Calculations on SnV5 (space group Cmmm) with r²SCAN yield a DOS at the Fermi level (SOC included) of 0.92 per eV per atom.
With r²SCAN, we obtain for Ga2AuTi5 (space group I4/mcm) a DOS at the Fermi level (SOC included) of 0.64 per eV per atom.
With r²SCAN, we obtain for Y3CoAu (space group C2/m) a DOS at the Fermi level (SOC included) of 0.92 per eV per atom.
With r²SCAN+rVV10, we obtain for PtSrSb2 (space group Cmcm) a DOS at the Fermi level (SOC included) of 0.30 per eV per atom.